Calculated properties

Task: estimate the DFT-r2SCAN result for Ca(OH)Cl in P63mc.
Answer: volume 15.9 Å³ per atom

Task: estimate the DFT-r2SCAN result for TiFe3Co8Al4 in P4/mmm.
Answer: largest atomic moment 2.97 μB, magnetisation 1.01 T, size of the spin polarisation at Fermi level 93 % and lead of parallel spins over the best other order 5 meV per magnetic atom

Task: estimate the DFT-r2SCAN result for Li2TlIn in Fm-3m.
Answer: net moment 0.00 μB per atom

Task: estimate the PBE+U result for AgNiF3 in Pm-3m.
Answer: density 5.65 g/cm³

Task: estimate the r2SCAN+rVV10 result for RbLiCrO4 in P31c, #159.
Answer: shear modulus 14 GPa and Young's modulus 37 GPa

Task: estimate the DFT-PBEsol result for YZn2 in Fd-3m.
Answer: density 6.65 g/cm³ and states at Fermi level 0.61 per eV per atom

Task: estimate the DFT-PBEsol result for the FeMn(101) surface in P4/mmm, #123 (15.8 Å thin film) (remark: doubtful).
Answer: work function 5.18 eV

Task: estimate the DFT-r2SCAN result for LuMgCo2B8 in Amm2.
Answer: density 6.37 g/cm³, energy above competing phases 18 meV/atom, cohesive energy 5.84 eV/atom and states at Fermi level 0.24 per eV per atom